First-principles data

SevenNet-0 (machine-learned potential) gives orthorhombic TiAg₂Te₃ (#36) a conventional cell volume (24 atoms) of 783.5 Å³ and a volume per atom of 32.64 Å³.
DFT-PBEsol gives cubic W₄TiHf (#216) a conventional cell volume of 417.5 Å³ and a number of formula units Z of 4.
rigid-ion Morse (force field) gives B3 zinc oxide a conventional cell volume (Z = 4) of 93.25 Å³.
DFT-PBEsol gives hexagonal Pd₄GeHf (#187) a conventional cell volume of 93.95 Å³ and a number of formula units Z of 1.